{"formula": "orthorhombic intermetallic Ba2Pd4In5", "sg": "Fmmm", "xc": "r2SCAN", "electronic density of states at the Fermi level N(EF) [per eV per atom]": 0.49}
{"formula": "Li2PbHgF8", "sg": "C2/m", "xc": "r2SCAN", "conduction-band effective mass [mₑ]": 0.81}
{"formula": "karrooite (MgTi2O5)", "sg": "Cmcm", "xc": "r2SCAN", "largest eigenvalue of κ_lat (r2SCAN, phonon BTE, T = 300 K) [W/m-K]": 10.85}
{"formula": "orthorhombic NbMoB (niobium molybdenum boride)", "sg": "Cmcm", "xc": "r2SCAN", "λ_dip (reflectance) [nm]": 460, "dip reflectivity R_dip [%]": 51}
{"formula": "triclinic AsCaO3", "sg": "P-1", "case": "(100) surface, top layer 2 O, then O, from the bulk band edges", "xc": "r2SCAN", "valence band maximum below the vacuum level [eV]": 6.44}
{"formula": "Nd5O4(TeO3)2Cl3", "sg": "C2/m", "xc": "r2SCAN", "V/N [A^3/atom]": 18.4}
{"formula": "VMoGe4", "sg": "Cmmm", "case": "1 + 1 superlattice", "xc": "PET-MAD-S 1.6 (machine-learned potential)", "V/N [A^3/atom]": 14.7}
{"formula": "fcc Cu (100) with a CrB-type NiB (010) overlayer", "xc": "r2SCAN+rVV10", "work of separation (WoS) [J m-2]": 2.82, "minimum interfacial distance [angstrom]": 2.28, "work function difference (NiB minus Cu) [eV]": 0.596}
{"formula": "diamond cubic Si", "sg": "Fd-3m", "case": "Se on Si's site next to a vacancy of Si", "xc": "r2SCAN", "remark": "at or just beyond a band edge in HSE06", "charge-state transition level (2+/+) referenced to the VBM [eV]": -0.12}
{"formula": "Y4C2BiS", "sg": "P-6m2", "xc": "r2SCAN", "electronic density of states at the Fermi level N(EF) [per eV per atom]": 0.16}
{"formula": "hexagonal intermetallic LaInAl", "sg": "P-6m2", "xc": "r2SCAN", "interband ε2 at 0.5 eV": 11, "interband ε2 at 0.75 eV": 9.1, "interband ε2 at 1 eV": 14, "interband ε2 at 1.25 eV": 21, "interband ε2 at 1.5 eV": 25, "interband ε2 at 2 eV": 15}
{"formula": "monoclinic KLiZrTe3 (potassium lithium zirconium telluride)", "sg": "P21/m", "xc": "r2SCAN+rVV10", "shortest Li–Te bond length [angstrom]": 2.71, "shortest Zr–Te bond length [angstrom]": 2.83, "shortest K–Te bond length [angstrom]": 3.49}